| crystal | space group | method | result |
|---|---|---|---|
| cubic Co3Cu | Pm-3m | MACE-MPA-0 (machine-learned potential) | volume of the conventional unit cell 44.71 Å³; number of atoms in the cell 4; volume per atom 11.18 Å³ |
| tetragonal Au2NaS4Ta | I-42m | r2SCAN+rVV10 | volume of the conventional unit cell (16 atoms) 344.5 Å³ |